[PBE+D3(BJ)] AuScCl4 (C2/m): unit cell volume = 312.6 Å³, number of formula units Z = 2, volume per atom = 26.05 Å³
[PET-OMat-S (machine-learned potential)] Au6CdAs (#25): volume of the conventional unit cell = 148.6 Å³, number of atoms in the cell = 8
[DFT (PBE)] Mg2CdZnO4 (Amm2): cell volume (16 atoms) = 223.5 Å³
[DFT (r2SCAN)] TbFeAl4 (#51): cell volume V = 205.6 Å³, number of atoms in the cell = 12
[DFT (r2SCAN)] InS (Pnnm): unit-cell volume = 199.1 Å³, number of formula units Z = 4
[HISS+SOC] Ba4CaBi2O2 (#123): volume of the conventional unit cell = 291.2 Å³, number of atoms in the cell = 9
[DFT (r2SCAN)] Pb3Hg3S2Te4 (#156): unit-cell volume = 445.6 Å³, number of formula units Z = 1
[r2SCAN+rVV10] Hf4Ge2Si4SbTe (#38): volume of the conventional unit cell = 441.8 Å³, number of atoms in the cell = 24
[DFT (PBEsol)] BePb2Zn2Te5 (#160): volume of the conventional unit cell (hexagonal axes) = 960.2 Å³, number of atoms in the cell = 30
[DFT (LDA)] MgCuIn4S8 (#216): volume of the conventional unit cell = 1173 Å³, number of formula units Z = 4
[r2SCAN+SOC] InAl5As6 (#21): cell volume V (24 atoms) = 568.8 Å³
[DFT (r2SCAN)] Heusler Fe2VGa: cell volume = 194.6 Å³, number of formula units Z = 4
[DFT (r2SCAN)] Ba8CaB6N12 (#221): volume of the conventional unit cell = 495.7 Å³, number of formula units Z = 1
[r2SCAN+rVV10] Sc2Al5Si (#123): conventional cell volume = 132.5 Å³, number of atoms in the cell = 8
[DFT (PBE)] CeHSe (#194): cell volume (Z = 2) = 111.1 Å³
[DFT (r2SCAN)] Zr2Ti2Fe2As3 (#44): cell volume = 574.5 Å³, number of atoms in the cell = 36